Simulation summary

Ba2LaAlSe5 [Cmc21] by r2SCAN+rVV10 -> Bader volume averaged over Ba sites 27.1 Å³, Bader volume averaged over La sites 22.0 Å³, Bader volume averaged over Al sites 6.8 Å³, Bader volume averaged over Se sites 38.0 Å³
orthorhombic V₃Cr₃Si₂ [Pmm2] by DFT (r2SCAN) -> Bader volume averaged over V sites 10.1 Å³, Bader volume averaged over Cr sites 11.4 Å³, Bader volume averaged over Si sites 15.7 Å³
monoclinic C₉H₁₀O₃ [P2₁] by r2SCAN+rVV10 -> Bader volume averaged over C sites 9.9 Å³, Bader volume averaged over H sites 6.2 Å³, Bader volume averaged over O sites 15.0 Å³
hexagonal LaRh₆GeAs₃ [P6̄m2] by DFT (r2SCAN) -> Bader volume averaged over La sites 19.3 Å³, Bader volume averaged over Rh sites 16.1 Å³, Bader volume averaged over Ge sites 11.9 Å³, Bader volume averaged over As sites 15.6 Å³
Pd4Au3Ga2 [C2/m] by DFT (r2SCAN) -> Bader volume averaged over Pd sites 16.0 Å³, Bader volume averaged over Au sites 18.1 Å³, Bader volume averaged over Ga sites 12.1 Å³
cubic TiPdZnIn [F4̄3m] by DFT (r2SCAN) -> Bader volume averaged over Ti sites 11.2 Å³, Bader volume averaged over Pd sites 20.6 Å³, Bader volume averaged over Zn sites 15.7 Å³, Bader volume averaged over In sites 17.9 Å³
cubic Li₂PdIn [F4̄3m] by DFT (r2SCAN) -> Bader volume averaged over Li sites 3.6 Å³, Bader volume averaged over Pd sites 29.7 Å³, Bader volume averaged over In sites 27.2 Å³
tetragonal Rh₂RuO₆ [P4₂/mnm] by DFT (r2SCAN) -> Bader volume averaged over Rh sites 10.9 Å³, Bader volume averaged over Ru sites 10.2 Å³, Bader volume averaged over O sites 10.2 Å³
orthorhombic BaCu₄Te₃ [Cmcm] by DFT (r2SCAN) -> Bader volume averaged over Ba sites 28.0 Å³, Bader volume averaged over Cu sites 14.0 Å³, Bader volume averaged over Te sites 35.1 Å³
2H graphite (carbon) by r2SCAN+rVV10 -> Bader volume averaged over C sites 8.7 Å³
hexagonal WIrB₄ [P6̄m2] by DFT (r2SCAN) -> Bader volume averaged over W sites 12.6 Å³, Bader volume averaged over Ir sites 14.9 Å³, Bader volume averaged over B sites 7.2 Å³
Y2AgAl [Pmma] by DFT (r2SCAN) -> Bader volume averaged over Y sites 17.5 Å³, Bader volume averaged over Ag sites 30.3 Å³, Bader volume averaged over Al sites 29.5 Å³